Calculated properties

| Crystal | Symmetry | Theory | HSE06 volume at room temperature including vibrational effects [Å3/atom] | HSE06 share of the thermal expansion from γ > 0 modes offset by γ < 0 modes at room temperature [%] |
|---|---|---|---|---|
| MgHfO3 | R3c | first-order quasi-harmonic phonons in HSE06 (with r2SCAN's k-mesh correction) | 11.50 | 0.00 |